Calculated properties

ZnPd7Sb2As2 [I4/mmm, tetragonal]
functional: r2SCAN
unscreened free-electron (Drude) plasma energy: 4.36 eV
lowest of the three principal unscreened plasma energies: 2.72 eV
localized surface plasmon resonance quality factor −ε1/ε2 at 633 nm: 0.63
solar absorptance at zero transmittance: 32 %
luminous transmittance T_lum for a 10 nm thin film: 24 %
hyperbolic window width: 0.00 eV

Cr2O3F [Imma, orthorhombic]
functional: r2SCAN+U
unscreened free-electron (Drude) plasma energy: 1.69 eV
lowest of the three principal unscreened plasma energies: 1.42 eV
lowest-energy plasmon: 6.75 eV
solar absorptance at zero transmittance: 80 %
luminous transmittance T_lum for a 10 nm thin film: 85 %
hyperbolic window width: 0.00 eV

Pd2PtAl [I4/mcm]
functional: r2SCAN
unscreened free-electron (Drude) plasma energy: 4.92 eV
lowest-energy plasmon: 17.56 eV
localized surface plasmon resonance quality factor −ε1/ε2 at 633 nm: 0.14
solar absorptance at zero transmittance: 37 %
luminous transmittance T_lum for a 10 nm thin film: 17 %
hyperbolic window width: 0.00 eV

RhPdAuSn [Pmmm]
functional: r2SCAN
unscreened free-electron (Drude) plasma energy: 2.64 eV
lowest of the three principal unscreened plasma energies: 2.20 eV
localized surface plasmon resonance quality factor −ε1/ε2 at 633 nm: 0.16
solar absorptance at zero transmittance: 40 %
luminous transmittance T_lum for a 10 nm thin film: 24 %
hyperbolic window width: 0.00 eV

Zn3AuAg2 [Fmmm, orthorhombic]
functional: r2SCAN
unscreened free-electron (Drude) plasma energy: 7.06 eV
lowest of the three principal unscreened plasma energies: 6.63 eV
localized surface plasmon resonance quality factor −ε1/ε2 at 633 nm: 1.4
solar absorptance at zero transmittance: 21 %
luminous transmittance T_lum for a 10 nm thin film: 28 %
hyperbolic window width: 0.00 eV

Au2LaCa [Fm-3m, cubic]
functional: r2SCAN
unscreened free-electron (Drude) plasma energy: 5.15 eV
lowest-energy plasmon: 10.92 eV
localized surface plasmon resonance quality factor −ε1/ε2 at 633 nm: 0.98
solar absorptance at zero transmittance: 38 %
luminous transmittance T_lum for a 10 nm thin film: 55 %
average imaginary part of the interband relative permittivity (800–2500 nm): 25

Zn6Pd5Ir [Cmmm, orthorhombic]
functional: r2SCAN
unscreened free-electron (Drude) plasma energy: 5.63 eV
lowest of the three principal unscreened plasma energies: 5.50 eV
localized surface plasmon resonance quality factor −ε1/ε2 at 633 nm: 0.27
solar absorptance at zero transmittance: 36 %
luminous transmittance T_lum for a 10 nm thin film: 31 %
hyperbolic window width: 0.00 eV

InNiNb [I4mm, tetragonal]
functional: r2SCAN
unscreened free-electron (Drude) plasma energy: 4.22 eV
lowest of the three principal unscreened plasma energies: 4.16 eV
lowest-energy plasmon: 14.60 eV
solar absorptance at zero transmittance: 46 %
luminous transmittance T_lum for a 10 nm thin film: 17 %
hyperbolic window width: 0.00 eV

BaAuAl2Sn [I4mm]
functional: r2SCAN
unscreened free-electron (Drude) plasma energy: 4.00 eV
lowest of the three principal unscreened plasma energies: 2.65 eV
lowest-energy plasmon: 12.03 eV
solar absorptance at zero transmittance: 43 %
luminous transmittance T_lum for a 10 nm thin film: 20 %
hyperbolic window width: 0.00 eV

Au3RuY4 [P4/mmm, tetragonal]
functional: r2SCAN
unscreened free-electron (Drude) plasma energy: 4.86 eV
lowest of the three principal unscreened plasma energies: 4.76 eV
lowest-energy plasmon: 12.11 eV
localized surface plasmon resonance quality factor −ε1/ε2 at 633 nm: 0.22
solar absorptance at zero transmittance: 40 %
luminous transmittance T_lum for a 10 nm thin film: 39 %

Zn2Au7 [P-3m1, trigonal]
functional: r2SCAN
unscreened free-electron (Drude) plasma energy: 8.18 eV
lowest of the three principal unscreened plasma energies: 7.37 eV
localized surface plasmon resonance quality factor −ε1/ε2 at 633 nm: 3.4
solar absorptance at zero transmittance: 18 %
luminous transmittance T_lum for a 10 nm thin film: 50 %
hyperbolic window width: 0.00 eV

IrCaB [P-6m2, hexagonal]
functional: r2SCAN
unscreened free-electron (Drude) plasma energy: 5.09 eV
lowest of the three principal unscreened plasma energies: 2.75 eV
lowest-energy plasmon: 1.72 eV
width of the transparency window above the plasmon: 0.00 eV
solar absorptance at zero transmittance: 47 %
luminous transmittance T_lum for a 10 nm thin film: 36 %

Sr2Pt3 [Immm]
functional: r2SCAN
unscreened free-electron (Drude) plasma energy: 3.60 eV
lowest of the three principal unscreened plasma energies: 2.38 eV
lowest-energy plasmon: 10.91 eV
localized surface plasmon resonance quality factor −ε1/ε2 at 633 nm: 0.08
solar absorptance at zero transmittance: 51 %
luminous transmittance T_lum for a 10 nm thin film: 43 %

Sn4AsTeSe2 [P2/m]
functional: r2SCAN+rVV10
unscreened free-electron (Drude) plasma energy: 4.19 eV
lowest of the three principal unscreened plasma energies: 3.86 eV
lowest-energy plasmon: 15.47 eV
localized surface plasmon resonance quality factor −ε1/ε2 at 633 nm: 0.18
solar absorptance at zero transmittance: 36 %
luminous transmittance T_lum for a 10 nm thin film: 9 %

AgCu3 [Cmcm, orthorhombic]
functional: r2SCAN
unscreened free-electron (Drude) plasma energy: 8.35 eV
lowest of the three principal unscreened plasma energies: 8.04 eV
localized surface plasmon resonance quality factor −ε1/ε2 at 633 nm: 1.7
solar absorptance at zero transmittance: 18 %
luminous transmittance T_lum for a 10 nm thin film: 44 %
hyperbolic window width: 0.00 eV

Al4Sr [I4/mmm, tetragonal]
functional: r2SCAN
unscreened free-electron (Drude) plasma energy: 4.39 eV
lowest of the three principal unscreened plasma energies: 2.45 eV
lowest-energy plasmon: 12.86 eV
solar absorptance at zero transmittance: 40 %
luminous transmittance T_lum for a 10 nm thin film: 13 %
hyperbolic window width: 0.27 eV

ZnAg3Mg2 [Cmmm, orthorhombic]
functional: r2SCAN
unscreened free-electron (Drude) plasma energy: 7.65 eV
lowest of the three principal unscreened plasma energies: 7.37 eV
lowest-energy plasmon: 8.04 eV
localized surface plasmon resonance quality factor −ε1/ε2 at 633 nm: 0.83
solar absorptance at zero transmittance: 20 %
luminous transmittance T_lum for a 10 nm thin film: 27 %

AlGa2Ni9 [P4/mmm, tetragonal]
functional: r2SCAN
unscreened free-electron (Drude) plasma energy: 4.03 eV
lowest of the three principal unscreened plasma energies: 3.80 eV
lowest-energy plasmon: 18.05 eV
localized surface plasmon resonance quality factor −ε1/ε2 at 633 nm: 0.53
solar absorptance at zero transmittance: 33 %
luminous transmittance T_lum for a 10 nm thin film: 19 %

Ga2AuMg6 [P-62m, hexagonal]
functional: r2SCAN
unscreened free-electron (Drude) plasma energy: 5.19 eV
lowest of the three principal unscreened plasma energies: 4.68 eV
lowest-energy plasmon: 11.25 eV
localized surface plasmon resonance quality factor −ε1/ε2 at 633 nm: 0.97
solar absorptance at zero transmittance: 24 %
luminous transmittance T_lum for a 10 nm thin film: 16 %

GaAgBa [P213, cubic]
functional: r2SCAN
unscreened free-electron (Drude) plasma energy: 1.62 eV
lowest-energy plasmon: 8.91 eV
localized surface plasmon resonance quality factor −ε1/ε2 at 633 nm: 0.07
solar absorptance at zero transmittance: 43 %
luminous transmittance T_lum for a 10 nm thin film: 25 %
average imaginary part of the interband relative permittivity (800–2500 nm): 32

Ga2Ni3Mg2 [R-3m, rhombohedral]
functional: r2SCAN
unscreened free-electron (Drude) plasma energy: 5.15 eV
lowest of the three principal unscreened plasma energies: 4.95 eV
lowest-energy plasmon: 14.72 eV
localized surface plasmon resonance quality factor −ε1/ε2 at 633 nm: 0.56
solar absorptance at zero transmittance: 38 %
luminous transmittance T_lum for a 10 nm thin film: 38 %

Pd7Nb [I4/mmm, tetragonal]
functional: r2SCAN
unscreened free-electron (Drude) plasma energy: 3.81 eV
lowest of the three principal unscreened plasma energies: 3.68 eV
lowest-energy plasmon: 8.51 eV
localized surface plasmon resonance quality factor −ε1/ε2 at 633 nm: 0.33
solar absorptance at zero transmittance: 33 %
luminous transmittance T_lum for a 10 nm thin film: 15 %

Ga4Rh5Ca2 [Fmmm, orthorhombic]
functional: r2SCAN
unscreened free-electron (Drude) plasma energy: 3.01 eV
lowest of the three principal unscreened plasma energies: 2.14 eV
lowest-energy plasmon: 12.12 eV
localized surface plasmon resonance quality factor −ε1/ε2 at 633 nm: 0.37
solar absorptance at zero transmittance: 40 %
luminous transmittance T_lum for a 10 nm thin film: 35 %

cubic scandium dodecaboride
functional: r2SCAN
unscreened free-electron (Drude) plasma energy: 5.24 eV
lowest-energy plasmon: 1.50 eV
width of the transparency window above the plasmon: 0.00 eV
solar absorptance at zero transmittance: 53 %
luminous transmittance T_lum for a 10 nm thin film: 43 %
average imaginary part of the interband relative permittivity (800–2500 nm): 4.4